DFT results

Formula  System  Functional  Remark  E<sub>t</sub> − E<sub>V</sub>, vertical transition 0 → +1 [eV]  Vertical defect level below E<sub>c</sub>, charge state 0 to +1 [eV]
non-crystalline Al<sub>2</sub>HfO<sub>5</sub>  H at the O position (H<sub>O</sub>), mean over sites  HSE06  this method missed its lab check; a learned potential made the glass; only 3 of 6 sites gave a value  3.33  2.42